{"compound": "SnSc3", "space_group": "P6_3/mmc", "method": "DFT (r2SCAN)", "stiffness coefficient c11 [GPa]": 126, "stiffness coefficient c12 [GPa]": 58.4, "stiffness coefficient c13 [GPa]": 34.7, "stiffness coefficient c33 [GPa]": 142, "stiffness coefficient c44 [GPa]": 45.4}